According to r2SCAN meta-GGA, the point defect Ge_Sb in LaSn2Sb in P4/mmm (1 in 8) has a substitution energy E_sub of 0.52 eV.
At the r2SCAN+rVV10 level, the point defect Mn_Cr in Nb6MoCr in I4/mmm (1 in 4) shows a substitution energy E_sub of -0.35 eV.
At the r2SCAN meta-GGA level, the point defect Al_C in cadmium cyanamide in R-3m (1 in 16) shows a substitution energy E_sub of 2.74 eV.
According to r2SCAN+D3(BJ), the point defect I_Te (site 2 of 4) in Sb6S2Te7 in C2/m (1 in 21) (remark: doubtful: the cells may differ in a second way, such as a distortion that only some of them made, so their differences needn't come from the stated change) has a substitution energy E_sub of -0.09 eV.
At the r2SCAN meta-GGA level, the point defect Se_As in AgIn3As2S2 in P-4m2 (1 in 8) shows a substitution energy E_sub of 0.08 eV.
According to HSE06 hybrid DFT, the point defect Se_Sb in Zn2Si2As3Sb in C2 (1 in 4) (remark: doubtful: it includes the strain energy of another functional's geometry) has a substitution energy E_sub of 0.24 eV.
According to DFT (PBEsol), the point defect Ag_Mg in MgHgSe2 in I-42d (1 in 10) has a substitution energy E_sub of 3.02 eV.
According to r2SCAN+SOC, Zr substituting for Ta in alpha-Ta2C in P-3m1 (1 in 18) has a substitution energy E_sub of 0.23 eV.
At the MACE-MPA-0 (machine-learned potential) level, the point defect Al_Ga (14-fold site) in Rh2NiGa3 in P4/mmm (1 in 12) shows a substitution energy E_sub of -0.70 eV.
At the HSE06 hybrid DFT level, the point defect Cr_Ge in Hf2Ge in I4/mcm (1 in 8) (remark: doubtful: it includes the strain energy of another functional's geometry) shows a substitution energy E_sub of 3.38 eV.
According to r2SCAN meta-GGA, K substituting for Li in LiO8 in P-1 (1 in 4) (remark: doubtful: it includes the strain energy of another functional's geometry) has a substitution energy E_sub of -0.33 eV.
According to rSCAN, the point defect P_O (next to 1 W) in h-tungsten trioxide in P63/mcm (1 in 18) (remark: doubtful: it includes the strain energy of another functional's geometry) has a substitution energy E_sub of 5.66 eV.
At the PET-OMAD-S (machine-learned potential) level, the point defect Si_Al (next to 6 Al, 2 Cu and 6 Ru) in Ru5CuAl6 in C2/m (1 in 12) shows a substitution energy E_sub of -0.47 eV.
According to MACE-MPA-0 (machine-learned potential), the point defect Au_Pd (next to 10 Pd and 2 V) in VPd8 in I4/mmm (1 in 24) has a substitution energy E_sub of 0.04 eV.
At the vdW-DF-C09 level, the point defect Ag_Zr in Zr4Co7Ge6 in Im-3m (1 in 8) (remark: doubtful: it includes the strain energy of another functional's geometry) shows a substitution energy E_sub of 3.01 eV.
According to DFT (PBEsol), the point defect Si_P (site 4 of 4) in Nb8As3P5 in Amm2 (1 in 10) has a substitution energy E_sub of 1.58 eV.